La₆CoPt₂ in P2₁/c by r2SCAN → electrons per atom (filled shells, Pt 5d) 8.9, band centre from the Fermi level (filled shells, Pt 5d) -3.58 eV
VMoRh₂ in P4/mmm by r2SCAN → electrons per atom (filled shells, V 3d) 3.8, band centre from the Fermi level (filled shells, V 3d) -1.82 eV, electrons per atom (filled shells, Mo 4d) 5.2, band centre from the Fermi level (filled shells, Mo 4d) -2.71 eV, electrons per atom (filled shells, Rh 4d) 8.2, band centre from the Fermi level (filled shells, Rh 4d) -3.17 eV
Sc₃Co₂Ge₄ in C2/m by r2SCAN → electrons per atom (filled shells, Sc 3d) 1.9, band centre from the Fermi level (filled shells, Sc 3d) -2.14 eV, electrons per atom (filled shells, Co 3d) 7.9, band centre from the Fermi level (filled shells, Co 3d) -2.08 eV, electrons per atom (filled shells, Ge 4s) 1.4, band centre from the Fermi level (filled shells, Ge 4s) -9.20 eV
RbNaCoBr₄ in P2₁/m by r2SCAN+U+rVV10 → electrons per atom (filled shells, Rb 4p) 6.0, band centre from the valence band top (filled shells, Rb 4p) -9.35 eV, electrons per atom (filled shells, Co 3d) 7.3, band centre from the valence band top (filled shells, Co 3d) -3.00 eV, electrons per atom (filled shells, Br 4p) 5.6, band centre from the valence band top (filled shells, Br 4p) -1.34 eV
La₂YSn₂ in P4/mbm by r2SCAN → electrons per atom (filled shells, La 5d) 2.2, band centre from the Fermi level (filled shells, La 5d) -1.57 eV, electrons per atom (filled shells, La 4f) 0.1, band centre from the Fermi level (filled shells, La 4f) -1.20 eV, electrons per atom (filled shells, Y 4d) 1.7, band centre from the Fermi level (filled shells, Y 4d) -1.32 eV
Ba₄Sr₉Ca₂ in P1̄ by r2SCAN → electrons per atom (filled shells, Ba 5p) 6.0, band centre from the Fermi level (filled shells, Ba 5p) -14.59 eV
UPdGa₅ in P4/mmm by r2SCAN → electrons per atom (filled shells, Ga 4s) 1.0, band centre from the Fermi level (filled shells, Ga 4s) -6.41 eV, electrons per atom (filled shells, Ga 4p) 1.8, band centre from the Fermi level (filled shells, Ga 4p) -3.45 eV
In₄(P₂S₆)₃ in P2₁/c by r2SCAN+rVV10 → electrons per atom (filled shells, In 5s) 1.0, band centre from the valence band top (filled shells, In 5s) -6.14 eV, electrons per atom (filled shells, In 5p) 1.6, electrons per atom (filled shells, P 3p) 2.9, electrons per atom (filled shells, S 3p) 4.5, band centre from the valence band top (filled shells, S 3p) -2.55 eV